r²SCAN gives Mg3B7 [P6/m] a conventional cell volume of 197.6 Å³ and a number of atoms in the cell of 20.

rev-vdW-DF2 predicts that Sr2Ga2I [P6_3/mmc] has a unit cell volume of 304.3 Å³ and a number of formula units Z of 2.

GGA-PBE predicts that Mn2PtBe3 [P6_3/mmc] has a unit cell volume of 132.7 Å³ and a number of atoms in the cell of 12.

PET-OMAD-S (machine-learned potential) predicts that InBPSb [P3m1] has a unit cell volume (Z = 1) of 85.62 Å³ and a volume per atom of 21.40 Å³.

r2SCAN+U predicts that CoAlO3 [R3c] has a volume of the unit cell (hexagonal axes, 30 atoms) of 255.3 Å³.

PET-MAD-S 1.6 (machine-learned potential) gives W5Ag2 [C2/m] a volume of the conventional unit cell of 228.6 Å³, a number of formula units Z of 2 and a volume per atom of 16.33 Å³.

GGA-PBEsol gives SnSi3 [Pmmn] a volume of the unit cell (8 atoms) of 185.7 Å³.

GGA-PBE predicts that Ti3CN2 [P-3m1] has a conventional cell volume (Z = 1) of 58.73 Å³ and a volume per atom of 9.788 Å³.

r²SCAN predicts that Ba2BiAcO6 [F-43m] has a unit cell volume (40 atoms) of 727.2 Å³ and a volume per atom of 18.18 Å³.

r2SCAN+rVV10 gives La5SnBi4 [I4/m] a volume of the unit cell (Z = 2) of 722.0 Å³.

r²SCAN gives SnSTe [R3m] a cell volume V (hexagonal axes) of 251.6 Å³ and a number of formula units Z of 3.

r²SCAN gives Mg2Zn3O5 [Imm2] a volume of the conventional unit cell of 236.7 Å³ and a number of formula units Z of 2.

MACE-MPA-0 (machine-learned potential) predicts that Ta5Al2C3 [R-3m] has a conventional cell volume (hexagonal axes, Z = 3) of 409.2 Å³ and a volume per atom of 13.64 Å³.

GGA-PBEsol predicts that HfMoN [P4/nmm] has a conventional cell volume (6 atoms) of 77.45 Å³.

GGA-PBEsol gives CuCrO4 [Cmcm] (remark: doubtful: this method may have relaxed the cell to another structure than the given one) a unit-cell volume (Z = 4) of 277.2 Å³.

SevenNet-l3i5 (machine-learned potential) predicts that wurtzite SiGe [P63mc] has a unit-cell volume (4 atoms) of 87.68 Å³.

r²SCAN predicts that WTi2VC4 [C2/m] has a unit cell volume (16 atoms) of 157.6 Å³ and a volume per atom of 9.852 Å³.

r2SCAN+rVV10 gives C15H13NO [Cc] a cell volume (120 atoms) of 1072 Å³.

r²SCAN gives Li2SrTiO4 [I-42m] a conventional cell volume (16 atoms) of 192.6 Å³.

PET-OMat-S (machine-learned potential) gives SrIrZn [Imma] a cell volume V of 240.6 Å³ and a number of formula units Z of 4.

HISS gives Cu5AgSi [P4/mmm] (remark: doubtful: it relaxed to a cell whose proportions differ from the given one's by over 8%) a volume of the unit cell (7 atoms) of 96.64 Å³.

GGA-PBEsol gives PtGa2 [I4_1/acd] a cell volume V of 803.0 Å³ and a number of formula units Z of 16.

MACE-MPA-0 (machine-learned potential) gives Sr3ZrHf2O9 [P4/mmm] a unit cell volume (15 atoms) of 215.9 Å³.

r²SCAN predicts that CaLaO(BO3) [R32] has a unit cell volume (hexagonal axes, Z = 9) of 844.2 Å³ and a volume per atom of 13.40 Å³.